Computed values

compound  space group  system  functional  result  measured
CaGa3Pd2  #191  -  PBEsol  frequency of the lowest Γ-point optical mode (negative values denote imaginary frequencies) 58.41 1/cm; mean coefficient of linear thermal expansion at T = 300 K 15.20 ppm/K; α⊥c(300 K) 19.27 ppm/K; CTE ∥ c at 300 K 7.078 ppm/K; Grüneisen constant γ at 300 K 1.993; isobaric heat capacity Cp at T = 300 K 149.70 J/(mol K)  -
MgScCu2  Fm-3m  -  PET-OMAD-S (machine-learned potential)  frequency of the lowest Γ-point optical mode (negative values denote imaginary frequencies) 100.9 1/cm; mean coefficient of linear thermal expansion at T = 300 K 16.73 ppm/K; Grüneisen constant γ at 300 K 1.670; isobaric heat capacity Cp at T = 300 K 96.00 J/(mol K); entropy S at T = 298.15 K 134.88 J/(mol K)  -
α-quartz silica (SiO2)  -  pressurized to 1.5 GPa  PBEsol  frequency of the lowest Γ-point optical mode (negative values denote imaginary frequencies) 129.3 1/cm; mean coefficient of linear thermal expansion at T = 300 K 9.961 ppm/K; α⊥c(300 K) 11.45 ppm/K; CTE ∥ c at 300 K 6.979 ppm/K; Grüneisen constant γ at 300 K 0.582; isobaric heat capacity Cp at T = 300 K 45.09 J/(mol K)  SiO2 (low quartz (α), P3121) at ambient pressure: heat capacity 44.39 J/(mol K) (298 K); SiO2 (quartz, P3121) at ambient pressure: linear thermal expansion coefficient 14 10⁻⁶/K (293 to 473 K), linear thermal expansion coefficient 14 10⁻⁶/K (in the basal plane, 273 to 373 K), Grüneisen parameter 0.667 (thermal Grüneisen parameter); SiO2 (α-quartz, P3121) at ambient pressure: linear thermal expansion coefficient 7.97 10⁻⁶/K (single crystal, along c)
Y6Al2O  Fm-3m  -  r2SCAN  frequency of the lowest Γ-point optical mode (negative values denote imaginary frequencies) 48.32 1/cm; mean coefficient of linear thermal expansion at T = 300 K 11.28 ppm/K; Grüneisen constant γ at 300 K 1.347; isobaric heat capacity Cp at T = 300 K 220.41 J/(mol K); entropy S at T = 298.15 K 323.55 J/(mol K)  -
α-zirconium monosilicide (ZrSi)  -  -  r2SCAN  frequency of the lowest Γ-point optical mode (negative values denote imaginary frequencies) 151.0 1/cm; mean coefficient of linear thermal expansion at T = 300 K 7.304 ppm/K; Grüneisen constant γ at 300 K 1.575; isobaric heat capacity Cp at T = 300 K 44.50 J/(mol K); entropy S at T = 298.15 K 47.26 J/(mol K)  ZrSi (phase not stated): linear thermal expansion coefficient 8.3 10⁻⁶/K
Cu2GeLi  #225  -  PET-OMAD-S (machine-learned potential)  frequency of the lowest Γ-point optical mode (negative values denote imaginary frequencies) 115.8 1/cm; mean coefficient of linear thermal expansion at T = 300 K 24.08 ppm/K; Grüneisen constant γ at 300 K 2.310; isobaric heat capacity Cp at T = 300 K 95.08 J/(mol K); entropy S at T = 298.15 K 131.88 J/(mol K)  -
BaCuSb  #187  -  PET-OMAD-S (machine-learned potential)  frequency of the lowest Γ-point optical mode (negative values denote imaginary frequencies) 86.46 1/cm; mean coefficient of linear thermal expansion at T = 300 K 19.40 ppm/K; α⊥c(300 K) 2.617 ppm/K; CTE ∥ c at 300 K 52.97 ppm/K; Grüneisen constant γ at 300 K 1.829; isobaric heat capacity Cp at T = 300 K 75.42 J/(mol K)  -
SrPd5  P6/mmm  -  PBEsol  frequency of the lowest Γ-point optical mode (negative values denote imaginary frequencies) 64.32 1/cm; mean coefficient of linear thermal expansion at T = 300 K 10.87 ppm/K; Grüneisen constant γ at 300 K 1.853; isobaric heat capacity Cp at T = 300 K 150.12 J/(mol K); entropy S at T = 298.15 K 236.88 J/(mol K)  -
Cd2MgS2Se  #44  -  r2SCAN  frequency of the lowest Γ-point optical mode (negative values denote imaginary frequencies) 50.25 1/cm; mean coefficient of linear thermal expansion at T = 300 K 3.776 ppm/K; Grüneisen constant γ at 300 K 0.435; isobaric heat capacity Cp at T = 300 K 138.60 J/(mol K); entropy S at T = 298.15 K 210.42 J/(mol K)  -
ordered Ga0.5Al0.5Sb  #11  -  PBEsol  frequency of the lowest Γ-point optical mode (negative values denote imaginary frequencies) 33.27 1/cm; mean coefficient of linear thermal expansion at T = 300 K 5.509 ppm/K; Grüneisen constant γ at 300 K 0.629; isobaric heat capacity Cp at T = 300 K 46.84 J/(mol K); entropy S at T = 298.15 K 73.08 J/(mol K)  -
Pd2P  Fm-3m  -  r2SCAN  frequency of the lowest Γ-point optical mode (negative values denote imaginary frequencies) 155.0 1/cm; mean coefficient of linear thermal expansion at T = 300 K 13.84 ppm/K; Grüneisen constant γ at 300 K 2.711; isobaric heat capacity Cp at T = 300 K 74.37 J/(mol K); entropy S at T = 298.15 K 108.90 J/(mol K)  -
β-tungsten disilicide (WSi2)  -  -  PBEsol  frequency of the lowest Γ-point optical mode (negative values denote imaginary frequencies) 154.7 1/cm; mean coefficient of linear thermal expansion at T = 300 K 6.951 ppm/K; α⊥c(300 K) 7.942 ppm/K; CTE ∥ c at 300 K 4.969 ppm/K; Grüneisen constant γ at 300 K 1.844; isobaric heat capacity Cp at T = 300 K 64.74 J/(mol K)  WSi2 (I4/mmm): heat capacity 15.35 cal/(mol K) (293 K); WSi2 (tetragonal, I4/mmm): linear thermal expansion coefficient 7.9 10⁻⁶/K, linear thermal expansion coefficient 7.5 10⁻⁶/K (single crystal, in the basal plane, 293 to 1073 K), linear thermal expansion coefficient 9.7 10⁻⁶/K (single crystal, along c, 293 to 1073 K)
ruthenium monosilicide (RuSi)  #62  -  r2SCAN  frequency of the lowest Γ-point optical mode (negative values denote imaginary frequencies) 131.5 1/cm; mean coefficient of linear thermal expansion at T = 300 K 6.551 ppm/K; Grüneisen constant γ at 300 K 1.674; isobaric heat capacity Cp at T = 300 K 44.64 J/(mol K); entropy S at T = 298.15 K 46.14 J/(mol K)  -
GeHf3O8  #10  -  PBEsol  frequency of the lowest Γ-point optical mode (negative values denote imaginary frequencies) 86.74 1/cm; isobaric heat capacity Cp at T = 300 K 228.7 J/(mol K); entropy S at T = 298.15 K 238.7 J/(mol K)  -
VAs2  C2/m  -  PBEsol  frequency of the lowest Γ-point optical mode (negative values denote imaginary frequencies) 131.3 1/cm; mean coefficient of linear thermal expansion at T = 300 K 8.486 ppm/K; Grüneisen constant γ at 300 K 1.425; isobaric heat capacity Cp at T = 300 K 68.64 J/(mol K); entropy S at T = 298.15 K 79.50 J/(mol K)  -
3R beta-CuCNS  R3m  -  r2SCAN  frequency of the lowest Γ-point optical mode (negative values denote imaginary frequencies) 113.0 1/cm; mean coefficient of linear thermal expansion at T = 300 K 12.17 ppm/K; α⊥c(300 K) 21.68 ppm/K; CTE ∥ c at 300 K -6.848 ppm/K; Grüneisen constant γ at 300 K 0.865; isobaric heat capacity Cp at T = 300 K 78.28 J/(mol K)  -
MgYAg2  Fm-3m  -  r2SCAN  frequency of the lowest Γ-point optical mode (negative values denote imaginary frequencies) 73.28 1/cm; mean coefficient of linear thermal expansion at T = 300 K 16.55 ppm/K; Grüneisen constant γ at 300 K 1.840; isobaric heat capacity Cp at T = 300 K 101.00 J/(mol K); entropy S at T = 298.15 K 172.96 J/(mol K)  -
Al2NiPt  #225  -  PBEsol  frequency of the lowest Γ-point optical mode (negative values denote imaginary frequencies) 121.2 1/cm; mean coefficient of linear thermal expansion at T = 300 K 12.45 ppm/K; Grüneisen constant γ at 300 K 2.412; isobaric heat capacity Cp at T = 300 K 94.56 J/(mol K); entropy S at T = 298.15 K 126.28 J/(mol K)  -
CaLuS2  #123  -  PBEsol  frequency of the lowest Γ-point optical mode (negative values denote imaginary frequencies) 110.8 1/cm; mean coefficient of linear thermal expansion at T = 300 K 12.01 ppm/K; α⊥c(300 K) 12.32 ppm/K; CTE ∥ c at 300 K 11.39 ppm/K; Grüneisen constant γ at 300 K 1.652; isobaric heat capacity Cp at T = 300 K 93.48 J/(mol K)  -
AlCuGaZr  #47  -  r2SCAN  frequency of the lowest Γ-point optical mode (negative values denote imaginary frequencies) 99.51 1/cm; mean coefficient of linear thermal expansion at T = 300 K 12.30 ppm/K; Grüneisen constant γ at 300 K 1.832; isobaric heat capacity Cp at T = 300 K 96.00 J/(mol K); entropy S at T = 298.15 K 129.40 J/(mol K)  -
AgAs2In3Se2  #115  -  PBEsol  frequency of the lowest Γ-point optical mode (negative values denote imaginary frequencies) 30.01 1/cm; mean coefficient of linear thermal expansion at T = 300 K 4.195 ppm/K; Grüneisen constant γ at 300 K 0.480; isobaric heat capacity Cp at T = 300 K 191.76 J/(mol K); entropy S at T = 298.15 K 332.80 J/(mol K)  -
MnTa3  #123  -  PET-OMAD-S (machine-learned potential)  frequency of the lowest Γ-point optical mode (negative values denote imaginary frequencies) 120.2 1/cm; mean coefficient of linear thermal expansion at T = 300 K 6.950 ppm/K; Grüneisen constant γ at 300 K 1.681; isobaric heat capacity Cp at T = 300 K 96.28 J/(mol K); entropy S at T = 298.15 K 142.64 J/(mol K)  -
B3As2Sb  P3m1  -  PET-OMAD-S (machine-learned potential)  frequency of the lowest Γ-point optical mode (negative values denote imaginary frequencies) 87.25 1/cm; mean coefficient of linear thermal expansion at T = 300 K 4.082 ppm/K; α⊥c(300 K) 3.789 ppm/K; CTE ∥ c at 300 K 4.668 ppm/K; Grüneisen constant γ at 300 K 0.737; isobaric heat capacity Cp at T = 300 K 108.18 J/(mol K)  -
ordered Mg0.5Cd0.5Se0.25Te0.75  #42  -  PET-OMAD-S (machine-learned potential)  frequency of the lowest Γ-point optical mode (negative values denote imaginary frequencies) 38.00 1/cm; mean coefficient of linear thermal expansion at T = 300 K 2.494 ppm/K; Grüneisen constant γ at 300 K 0.237; isobaric heat capacity Cp at T = 300 K 47.74 J/(mol K); entropy S at T = 298.15 K 85.58 J/(mol K)  -